Calculated properties

With PET-MAD-S 1.6+D3(BJ) (machine-learned potential), we obtain for SrRu2O6 (P-31m) a lowest zone-center optical phonon frequency (negative if imaginary) of 110.3 cm⁻¹.
Calculations on Ag2HgSiSTe3 (Cm) with PET-OMAD-S (machine-learned potential) yield a lowest zone-center optical phonon frequency (negative if imaginary) of 22.87 cm⁻¹.